According to r2SCAN meta-GGA, MnRh₉W₂ (space group P4/mmm, #123) has an energy above the ground-state hull of 2 meV/atom, an E_coh per atom of 5.96 eV per atom, a DOS(E_F) of 0.55 per eV per atom, an unenhanced Sommerfeld coefficient γ of 15.6 mJ/(mol K²), a calculated density of 13.31 g/cm3 and a SOC-corrected formation energy of -0.272 eV per atom.